{"compound": "rhombohedral AlCu2Pd4Y", "space_group": "No. 166", "method": "PET-OMAD-S (machine-learned potential)", "unit cell volume (hexagonal axes, Z = 3) [Å³]": 360.1}
{"compound": "TaAu2Cu", "space_group": "P4mm", "method": "PBEsol", "unit cell volume [Å³]": 62.77, "number of formula units Z": 1}
{"compound": "monoclinic AlGaAs2", "space_group": "No. 8", "method": "GFN1-xTB (tight binding)", "unit cell volume [Å³]": 364.9, "number of formula units Z": 4}
{"compound": "TaNbNi2Si2", "space_group": "Pmn21", "method": "HISS", "unit cell volume [Å³]": 157.2, "number of atoms in the cell": 12}
{"compound": "cubic Cu4YCa", "space_group": "No. 216", "method": "r2SCAN", "unit cell volume (24 atoms) [Å³]": 405.4}
{"compound": "W4CS", "space_group": "I-4m2", "method": "PBE", "unit cell volume (Z = 2) [Å³]": 169.2}
{"compound": "cubic GaAlCaSr", "space_group": "No. 216", "method": "HSE06", "unit cell volume [Å³]": 444.4, "number of atoms in the cell": 16}
{"compound": "La3NiC4", "space_group": "C2/m", "method": "r2SCAN", "unit cell volume [Å³]": 276.5, "number of formula units Z": 2}
{"compound": "Zr3S5Se", "space_group": "R3", "method": "LDA", "unit cell volume (hexagonal axes) [Å³]": 583.5, "number of atoms in the cell": 27}
{"compound": "tetragonal Ni4YbP2", "space_group": "No. 136", "method": "r2SCAN", "unit cell volume (14 atoms) [Å³]": 175.4, "volume per atom [Å³]": 12.53}
{"compound": "monoclinic NpAg3I2Br6", "space_group": "No. 12", "method": "r2SCAN+U", "unit cell volume [Å³]": 764.6, "number of formula units Z": 2, "volume per atom [Å³]": 31.86}
{"compound": "weberite CrNiNa2F7", "method": "PBEsol", "unit cell volume (44 atoms) [Å³]": 537.8}
{"compound": "3R-InCuO2", "method": "r2SCAN+rVV10", "unit cell volume (hexagonal axes, Z = 3) [Å³]": 162.4}
{"compound": "Mg2SiO4", "space_group": "Fd-3m", "method": "PET-OMAD-S (machine-learned potential)", "unit cell volume (56 atoms) [Å³]": 528.8}
{"compound": "rhombohedral In4Ni2Mg", "space_group": "No. 166", "method": "PBEsol", "unit cell volume (hexagonal axes, 21 atoms) [Å³]": 427.0, "volume per atom [Å³]": 20.33}
{"compound": "Ti4Ta4TeSe3", "space_group": "I4mm", "method": "BEEF-vdW", "unit cell volume [Å³]": 484.9, "number of atoms in the cell": 24}
{"compound": "tetragonal Zn4HgS5", "space_group": "No. 82", "method": "r2SCAN", "unit cell volume [Å³]": 413.5, "number of formula units Z": 2}
{"compound": "tetragonal Cu6La2P5", "space_group": "No. 139", "method": "r2SCAN", "unit cell volume (Z = 2) [Å³]": 422.2}
{"compound": "orthorhombic Cu2Pd3MoH", "space_group": "No. 25", "method": "r2SCAN", "unit cell volume (7 atoms) [Å³]": 86.59}
{"compound": "cubic Cr5MgSe8", "space_group": "No. 216", "method": "SevenNet-0 (machine-learned potential)", "unit cell volume [Å³]": 1228, "number of atoms in the cell": 56}
{"compound": "trigonal Ga2Y3ScN6", "space_group": "No. 156", "method": "HSE06", "unit cell volume (12 atoms) [Å³]": 182.3}
{"compound": "rhombohedral CdLuNaTe3", "space_group": "No. 160", "method": "HSE06", "unit cell volume (hexagonal axes) [Å³]": 585.2, "number of atoms in the cell": 18}
{"compound": "rhombohedral Pb2SSe", "space_group": "No. 166", "method": "PBE", "unit cell volume (hexagonal axes) [Å³]": 342.0, "number of formula units Z": 3}
{"compound": "monoclinic ZrSiP2N6", "space_group": "No. 15", "method": "r2SCAN", "unit cell volume [Å³]": 378.4, "number of formula units Z": 4}
{"compound": "hexagonal La2I3Br3", "space_group": "No. 174", "method": "PET-MAD-S 1.6 (machine-learned potential)", "unit cell volume [Å³]": 282.5, "number of formula units Z": 1}
{"compound": "monoclinic W2TmErN6", "space_group": "No. 15", "method": "r2SCAN", "unit cell volume [Å³]": 592.4, "number of atoms in the cell": 40, "volume per atom [Å³]": 14.81}
{"compound": "hexagonal V3Hf2Si", "space_group": "No. 194", "method": "PBEsol", "unit cell volume [Å³]": 186.7, "number of atoms in the cell": 12}
{"compound": "tetragonal Mg4CsAs3", "space_group": "No. 123", "method": "SCAN+rVV10", "unit cell volume (Z = 1) [Å³]": 212.1}
{"compound": "Ti4GeSSe9", "space_group": "Cm", "method": "r2SCAN+D3(BJ)", "unit cell volume (Z = 2) [Å³]": 657.0, "volume per atom [Å³]": 21.90}
{"compound": "orthorhombic HfGeO4", "space_group": "No. 18", "method": "MACE-MPA-0+D3(BJ) (machine-learned potential)", "unit cell volume [Å³]": 128.8, "number of atoms in the cell": 12}
{"compound": "hexagonal AlTa2B", "space_group": "No. 194", "method": "HISS+SOC", "unit cell volume [Å³]": 119.0, "number of atoms in the cell": 8, "volume per atom [Å³]": 14.88}
{"compound": "tetragonal Cd4AsPAt2", "space_group": "No. 82", "method": "PBEsol", "unit cell volume (16 atoms) [Å³]": 528.7}